1. MnTaP (001) (No. 62), top layer Mn, then P: r2SCAN work function 4.0 eV
2. Zr6ZnO (P-1), (1-11) surface: r2SCAN work function 3.7 eV
3. HgY3Te2 (001) (No. 71): r2SCAN+rVV10 work function 3.4 eV
4. ZnPd3Zr8 (001) (No. 123), top layer half a layer of Pd, then Zr, Zr, Pd, Zr, Zr and Zn: r2SCAN work function 4.3 eV
5. IrYNaO4 (101) (No. 62): r2SCAN work function 1.6 eV
6. Ir3CaSi7 (0001) (No. 167), top layer 3 Si, then Ir3Si: r2SCAN work function 4.9 eV
7. Al5NbTi2 (100) (No. 139), 9.8 Å film: r2SCAN work function 4.2 eV
8. Sn2CuBa (100) (No. 63): PBEsol work function 3.3 eV